* monoclinic ZnAgBaF6 (C2): r2SCAN shifted to the HSE06 gap lowest photon energy with direct absorption coefficient α_dir ≥ 1 μm⁻¹ 2.94 eV, calculated blueshift of the absorption onset from the bandgap 0.05 eV, lowest photon energy with direct absorption coefficient α_dir ≥ 10 μm⁻¹ 3.74 eV, α at 589 nm (direct transitions only) 0.00 per μm, maximum theoretical PV efficiency for a 0.5-micrometer-thick absorber (direct absorption only) 2.5 %
* cubic In7Cl9 (Pa-3): r2SCAN+rVV10 energy spacing of the two uppermost valence bands 0.00 eV
* monoclinic silver tetrachloroaurate (AgAuCl4) (C2/c), Ag-on-Au antisite (Ag_Au): DD-RSH-CAM (remark: further charges may be stable) acceptor level (0/−) above Ev 1.76 eV, acceptor level (0/−) below Ec 1.14 eV
* rhombohedral ZnMgTeSe (R3m), carriers: electrons: PBEsol, with the gap widened to HSE06's high-frequency dielectric constant with the band gap corrected to the HSE06 value 5.8, static dielectric constant ε0 with a scissor correction to the HSE06 gap 8.4
* CaMnGe2O6 (C2/c), at 600 K: r2SCAN+U lattice thermal conductivity along the a axis 2.4 W m⁻¹ K⁻¹, b-direction phonon thermal conductivity kph 1.9 W m⁻¹ K⁻¹, lattice thermal conductivity κl in the c direction 3.3 W m⁻¹ K⁻¹
* half-Heusler PtScSb, holes: r2SCAN + SOC (remark: The undoped crystal's own electrons and holes change the coefficient by 10 μV/K or more up to 10¹⁸ per cm³ at 600 K and up to 10¹⁹ at 900 K, and the second set's often at heavier doping and lower temperature too. Those values hang on the gap, and on giving electrons and holes the same relaxation time. HSE06 gives these bands a gap of 0.79 eV) Seebeck coefficient (1e+18 cm⁻³ doping, 300 K) 426 uV/K, Seebeck coefficient (1e+19 cm⁻³ doping, 300 K) 234 uV/K, Seebeck coefficient (1e+20 cm⁻³ doping, 300 K) 85 uV/K, Seebeck coefficient (1e+21 cm⁻³ doping, 300 K) 26 uV/K
* tetragonal tetrabromomethane (CBr4) (I-42m): rVV10 harmonic average of the effective mass of holes over crystal directions 1.330 mₑ
* orthorhombic elemental sulfur (S) (P212121): r2SCAN+rVV10 E_hull 29 meV per atom, atomization energy per atom 3.05 eV/atom, D_calc 2.17 g/cm³; vs experiment: S (Fddd): cohesive energy = 2.85 eV per atom (0 K); S (octahedral (orthorhombic), Fddd): density = 2.07 g/cm³ (273 K)
* LuOI (P4/nmm), holes: r2SCAN + SOC maximum PF/τ at 300 K 46 ×10¹⁰ W/(m K² s), maximum PF/τ at 600 K 91 ×10¹⁰ W/(m K² s), maximum PF/τ at 900 K 120 ×10¹⁰ W/(m K² s)
* monoclinic NpTlO4 (C2/c): DFT-r2SCAN average partial charge on thallium by Bader partitioning 0.86 e, average partial charge on neptunium by Bader partitioning 2.95 e, average partial charge on oxygen by Bader partitioning -0.95 e
* triclinic NiAsO2 (P1), spins ferromagnetic: AM05 net spin moment 0.2 μB per atom
* monoclinic CaBaGeS4 (P21/m): DFT (LDA) calculated lowest direct band-gap energy E_dir 2.395 eV
* Nb2PdTe6, Ir replacing Nb (Ir_Nb) in a sheet, 1 in 6: BEEF-vdW (remark: doubtful: it includes the strain energy of another functional's geometry) substitutional energy 1.6 eV
* rhombohedral magnesium selenide (MgSe) (R3m): r2SCAN and r2SCAN+rVV10 (remark: signs depend on the cell's orientation) ionic part of the EO coefficient r33 1.11 pm/V, ionic part of the EO coefficient r13 -0.45 pm/V, ionic part of the EO coefficient r22 0.19 pm/V, ionic part of the EO coefficient r51 -0.39 pm/V
* cubic Sc3LaS4 (Pm-3m), +1.5% biaxial strain in the (001) plane, other dimensions held: DFT-r2SCAN mean nearest-neighbour (NN) spacing 2.722 Å, shortest S–X distance (X in the first shell) 2.722 Å, distance from S to its farthest first-shell neighbor 2.763 Å
* hexagonal AgTi (P-6m2), 1 + 1 superlattice: DFT-r2SCAN calculated bandgap 0.0 eV
* Ca1.5Ba0.5CuO3 (Immm), random solid solution: DFT-r2SCAN average sphere-integrated spin moment magnitude per Cu atom 0.46 Bohr magnetons
* trigonal Hf3CPN (P-3m1): DFT-r2SCAN plasma frequency ωp 3.36 eV, root-mean-square Fermi velocity 4.98 ×10⁵ m/s, λ × ρ0 22.5 ×10⁻¹⁶ Ω m², lowest Drude plasma frequency 1.68 eV, maximum plasma frequency 3.94 eV, resistivity–mean free path product along the best axis 16.4 ×10⁻¹⁶ Ω m²
* tetragonal AgBa4P (P4/mmm): DFT-r2SCAN mean imaginary dielectric constant ε₂ due to interband transitions at wavelengths of 800 to 2500 nm 15
* monoclinic Sn4Zn2Sr3 (C2/m): DFT-r2SCAN average volume per atom 30 Å^3/atom
* hexagonal ErPrH2Cl4 (P-6m2), Zr replacing Er (Zr_Er): r2SCAN+rVV10 with HSE06 band edges (remark: 4f levels left out) donor level (+/0) above Ev 3.50 eV, donor level (+/0) below Ec 1.50 eV
* triclinic AgTeS (P1): r2SCAN+rVV10 average volume per atom 24 Å^3/atom
* orthorhombic PbCoSe2O6 (Pna21): r2SCAN+U spacing between the uppermost valence band and the next one of like spin 0.10 eV
* tetragonal InZnBa2 (I4/mmm): MACE-MPA-0 (machine-learned potential) bulk elastic modulus 26 GPa